compound  symmetry  theory  calculated density [g cm⁻³]  ΔE vs. competing phases [meV atom⁻¹]  energy of cohesion [eV atom⁻¹]  expt.
tetragonal InAlF4  P4/mmm  r²SCAN+rVV10  4.39  48  4.84  -
orthorhombic Cu2GeSe3  Imm2  r²SCAN+rVV10  5.69  13  3.69  density 5.57 g/cm³
trigonal Nb3TeI4Cl3  P3m1  r²SCAN+rVV10  5.25  2  4.01  -
Mg3ZnTa2O9  P3c1  r²SCAN+rVV10  6.65  6  6.24  -